{"compound": "Ta₇Co₆", "space_group": "#166", "method": "r²SCAN", "number of 5d electrons per tantalum atom in filled states": 4.1, "EF-referenced center of mass of the occupied Ta 5d partial DOS [eV]": -2.51, "number of 3d electrons per cobalt atom in filled states": 7.8, "EF-referenced center of mass of the occupied Co 3d partial DOS [eV]": -2.19}
{"compound": "Mg₆Au₅Sn", "space_group": "#71", "method": "r²SCAN", "number of 5d electrons per gold atom in filled states": 9.8, "EF-referenced center of mass of the occupied Au 5d partial DOS [eV]": -5.09, "number of 5s electrons per tin atom in filled states": 1.8, "EF-referenced center of mass of the occupied Sn 5s partial DOS [eV]": -7.66, "number of 5p electrons per tin atom in filled states": 3.9, "EF-referenced center of mass of the occupied Sn 5p partial DOS [eV]": -3.24}
{"compound": "MgPt₉Ga₂", "space_group": "#123", "method": "r²SCAN", "number of 5d electrons per platinum atom in filled states": 9.0, "EF-referenced center of mass of the occupied Pt 5d partial DOS [eV]": -3.40, "number of 4s electrons per gallium atom in filled states": 1.3, "EF-referenced center of mass of the occupied Ga 4s partial DOS [eV]": -6.64, "number of 4p electrons per gallium atom in filled states": 2.1, "EF-referenced center of mass of the occupied Ga 4p partial DOS [eV]": -4.97}
{"compound": "TaCo₃In₂", "space_group": "#123", "method": "r²SCAN", "number of 5d electrons per tantalum atom in filled states": 4.0, "EF-referenced center of mass of the occupied Ta 5d partial DOS [eV]": -3.29, "number of 3d electrons per cobalt atom in filled states": 7.9, "EF-referenced center of mass of the occupied Co 3d partial DOS [eV]": -2.17, "number of 5s electrons per indium atom in filled states": 1.1, "EF-referenced center of mass of the occupied In 5s partial DOS [eV]": -6.70}
{"compound": "SrCuAlGe₂", "space_group": "#119", "method": "r²SCAN", "number of 4p electrons per germanium atom in filled states": 3.4, "EF-referenced center of mass of the occupied Ge 4p partial DOS [eV]": -3.51}
{"compound": "C₇H₈ClNOZn", "space_group": "#19", "method": "r²SCAN+rVV10", "number of 2p electrons per nitrogen atom in filled states": 3.7, "N 2p-band center vs. VBM (occupied states) [eV]": -4.62, "number of 1s electrons per hydrogen atom in filled states": 0.7, "H 1s-band center vs. VBM (occupied states) [eV]": -5.30, "number of 3d electrons per zinc atom in filled states": 10, "Zn 3d-band center vs. VBM (occupied states) [eV]": -4.52}
{"compound": "Ba3ScU2O9", "space_group": "Cm", "method": "r²SCAN+U", "number of 5p electrons per barium atom in filled states": 5.9, "Ba 5p-band center vs. VBM (occupied states) [eV]": -13.89, "number of 3d electrons per scandium atom in filled states": 1.2, "Sc 3d-band center vs. VBM (occupied states) [eV]": -4.80, "number of 6d electrons per uranium atom in filled states": 1.6, "U 6d-band center vs. VBM (occupied states) [eV]": -5.40}
{"compound": "La₂Cu₇Al₁₂", "space_group": "#147", "method": "r²SCAN", "number of 3p electrons per aluminum atom in filled states": 2.3, "EF-referenced center of mass of the occupied Al 3p partial DOS [eV]": -3.60}
{"compound": "HfAsTe", "space_group": "#71", "method": "r²SCAN", "number of 5s electrons per tellurium atom in filled states": 1.7, "EF-referenced center of mass of the occupied Te 5s partial DOS [eV]": -11.48, "number of 5p electrons per tellurium atom in filled states": 4.2, "EF-referenced center of mass of the occupied Te 5p partial DOS [eV]": -3.12}
{"compound": "Ti₂VCo", "space_group": "#225", "method": "r²SCAN", "number of 3d electrons per titanium atom in filled states": 3.0, "EF-referenced center of mass of the occupied Ti 3d partial DOS [eV]": -1.79, "number of 3d electrons per vanadium atom in filled states": 4.0, "EF-referenced center of mass of the occupied V 3d partial DOS [eV]": -1.72, "number of 3d electrons per cobalt atom in filled states": 7.8, "EF-referenced center of mass of the occupied Co 3d partial DOS [eV]": -2.20}
{"compound": "TiTa₁₄Ru", "space_group": "#65", "method": "r²SCAN", "number of 3d electrons per titanium atom in filled states": 2.9, "EF-referenced center of mass of the occupied Ti 3d partial DOS [eV]": -1.37, "number of 5d electrons per tantalum atom in filled states": 4.0, "EF-referenced center of mass of the occupied Ta 5d partial DOS [eV]": -1.83, "number of 4d electrons per ruthenium atom in filled states": 7.2, "EF-referenced center of mass of the occupied Ru 4d partial DOS [eV]": -2.83}
{"compound": "Sn₂WO₅", "space_group": "#14", "method": "r²SCAN+rVV10", "number of 2p electrons per oxygen atom in filled states": 4.9, "O 2p-band center vs. VBM (occupied states) [eV]": -3.69}
{"compound": "LaY(AsO₄)₂", "space_group": "#82", "method": "r²SCAN", "number of 4s electrons per arsenic atom in filled states": 0.5, "As 4s-band center vs. VBM (occupied states) [eV]": -8.06, "number of 4p electrons per arsenic atom in filled states": 1.2, "As 4p-band center vs. VBM (occupied states) [eV]": -4.58, "number of 2p electrons per oxygen atom in filled states": 4.9, "O 2p-band center vs. VBM (occupied states) [eV]": -2.14}
{"compound": "HfZnGa", "space_group": "#74", "method": "r²SCAN", "number of 5d electrons per hafnium atom in filled states": 3.3, "EF-referenced center of mass of the occupied Hf 5d partial DOS [eV]": -1.84, "number of 3d electrons per zinc atom in filled states": 9.9, "EF-referenced center of mass of the occupied Zn 3d partial DOS [eV]": -7.63, "number of 4s electrons per gallium atom in filled states": 1.1, "EF-referenced center of mass of the occupied Ga 4s partial DOS [eV]": -7.30}
{"compound": "Fe₃Cm(BO₃)₄", "space_group": "#155", "method": "r²SCAN+U", "number of 2p electrons per boron atom in filled states": 1.0, "B 2p-band center vs. VBM (occupied states) [eV]": -4.83, "number of 2p electrons per oxygen atom in filled states": 5.0, "O 2p-band center vs. VBM (occupied states) [eV]": -3.21}
{"compound": "Eu₂OsH₆", "space_group": "#225", "method": "r²SCAN", "number of 5d electrons per europium atom in filled states": 1.3, "Eu 5d-band center vs. VBM (occupied states) [eV]": -4.92, "number of 4f electrons per europium atom in filled states": 6.9, "Eu 4f-band center vs. VBM (occupied states) [eV]": -0.15, "number of 5d electrons per osmium atom in filled states": 7.2, "Os 5d-band center vs. VBM (occupied states) [eV]": -3.54}
{"compound": "Nb₂CuGa₃", "space_group": "#194", "method": "r²SCAN", "number of 4p electrons per gallium atom in filled states": 2.4, "EF-referenced center of mass of the occupied Ga 4p partial DOS [eV]": -4.28}
{"compound": "SmHoNCl₃", "space_group": "#12", "method": "r²SCAN+rVV10", "number of 5d electrons per samarium atom in filled states": 1.5, "Sm 5d-band center vs. VBM (occupied states) [eV]": -2.80, "number of 5d electrons per holmium atom in filled states": 1.6, "Ho 5d-band center vs. VBM (occupied states) [eV]": -2.89, "number of 2p electrons per nitrogen atom in filled states": 4.1, "N 2p-band center vs. VBM (occupied states) [eV]": -1.11}
{"compound": "NaNbCl₆", "space_group": "#14", "method": "r²SCAN+rVV10", "number of 4d electrons per niobium atom in filled states": 3.4, "number of 3p electrons per chlorine atom in filled states": 5.3, "Cl 3p-band center vs. VBM (occupied states) [eV]": -1.55}
{"compound": "R-phase BiFeO₃", "method": "r²SCAN+U", "number of 2p electrons per oxygen atom in filled states": 5.1, "O 2p-band center vs. VBM (occupied states) [eV]": -2.64}
{"compound": "NaAg₂BiO₄", "space_group": "#129", "method": "r²SCAN", "number of 4d electrons per silver atom in filled states": 9.4, "EF-referenced center of mass of the occupied Ag 4d partial DOS [eV]": -3.87, "number of 6s electrons per bismuth atom in filled states": 1.6, "EF-referenced center of mass of the occupied Bi 6s partial DOS [eV]": -9.05, "number of 6p electrons per bismuth atom in filled states": 1.6, "EF-referenced center of mass of the occupied Bi 6p partial DOS [eV]": -3.72}
{"compound": "Nd₃MnAlS₇", "space_group": "#173", "method": "r²SCAN", "number of 5d electrons per neodymium atom in filled states": 1.8, "number of 3d electrons per manganese atom in filled states": 5.3, "Mn 3d-band center vs. VBM (occupied states) [eV]": -2.68, "number of 3p electrons per aluminum atom in filled states": 1.6, "number of 3p electrons per sulfur atom in filled states": 4.8, "S 3p-band center vs. VBM (occupied states) [eV]": -2.65}
{"compound": "La₂Pd₃AuSb₄", "space_group": "#115", "method": "r²SCAN", "number of 5d electrons per gold atom in filled states": 9.6, "EF-referenced center of mass of the occupied Au 5d partial DOS [eV]": -5.32, "number of 5s electrons per antimony atom in filled states": 1.6, "EF-referenced center of mass of the occupied Sb 5s partial DOS [eV]": -9.97, "number of 5p electrons per antimony atom in filled states": 3.5, "EF-referenced center of mass of the occupied Sb 5p partial DOS [eV]": -3.70}
{"compound": "Sr2Ag4Sn3Ge", "space_group": "P-4m2", "method": "r²SCAN", "number of 4s electrons per germanium atom in filled states": 1.7, "EF-referenced center of mass of the occupied Ge 4s partial DOS [eV]": -8.00, "number of 4p electrons per germanium atom in filled states": 3.1, "EF-referenced center of mass of the occupied Ge 4p partial DOS [eV]": -2.62}